Simulation summary

## N2 P1 U2 in P-3m1
HISS results
total spin moment: 3.0 μB/formula unit

## La1 N1 Sb1 Y2 in Cmcm
r2SCAN meta-GGA results
total magnetic moment: 0.00 μB/formula unit

## Cl4 Cs3 Fr1 in Im-3m
r2SCAN+rVV10 results
magnetic moment: 0.00 μB per formula unit

## Hf2VN4 in R3m
r2SCAN meta-GGA results
remark: the magnetic order is undecided
magnetic moment per formula unit: 0.97 μB

## Ba1 Ca1 H6 Li2 in P4/mmm
r2SCAN+rVV10 results
total magnetization per formula unit: 0.00 μ_B

## H6 N2 O3 S1 in R3
r2SCAN+D4 results
total spin moment: 0.00 μB per formula unit

## Mn1 O12 Sr4 Ti3 in Im-3m
r2SCAN+U results
total spin moment per formula unit: 0.00 μB

## VPb3 in Pm-3n
DFT (PBE) results
remark: another spin order may be lower
net moment: 3.12 μB/formula unit

## Na2BaSnS4 in I-42d
r2SCAN meta-GGA results
magnetic moment: 0.00 μB per formula unit

## Bi2 Mn2 Pd1 in C2/m
r2SCAN+rVV10 results
M_tot: 8.01 μB per formula unit

## Ag2InAlTe4 in I-4
r2SCAN meta-GGA results
magnetic moment per formula unit: 0.00 μB

## Cd1 Mn1 Sn1 in P4/nmm
optB86b-vdW results
remark: not the ground state
net moment per formula unit: 0.00 μB